First-principles data

r²SCAN gives the bismuth vanadium oxide Bi$_{6}$VO$_{12}$ (space group #148) (remark: metallic, and in good metals electrons carry most of the heat) a B/G ratio of 3.34, a longitudinal sound velocity of 3.67 km s⁻¹, a transverse speed of sound of 1.70 km s⁻¹, an average speed of sound of 1.91 km s⁻¹, a Debye temperature of 233 K and a minimum phonon thermal conductivity of 0.66 W/(m·K).

r²SCAN gives intermetallic YNiRh$_{4}$Ga$_{2}$ (space group #123) (remark: metallic, and in good metals electrons carry most of the heat) a B/G ratio of 2.58, a longitudinal sound velocity of 5.25 km s⁻¹, a transverse speed of sound of 2.65 km s⁻¹, an average speed of sound of 2.98 km s⁻¹, a Debye temperature of 362 K and a minimum phonon thermal conductivity of 0.98 W/(m·K).

r²SCAN predicts that the calcium lead hydride Ca$_{3}$PbH$_{2}$ (space group #63) has a B/G ratio of 1.38, a longitudinal sound velocity of 4.20 km s⁻¹, a transverse speed of sound of 2.55 km s⁻¹, an average speed of sound of 2.82 km s⁻¹, a Debye temperature of 298 K and a minimum phonon thermal conductivity of 0.65 W/(m·K).

r²SCAN gives Ca$_{2}$AgO$_{6}$As (space group #36) a B/G ratio of 2.45, a longitudinal sound velocity of 4.42 km s⁻¹, a transverse speed of sound of 2.27 km s⁻¹, an average speed of sound of 2.54 km s⁻¹, a Debye temperature of 311 K and a minimum phonon thermal conductivity of 0.84 W/(m·K).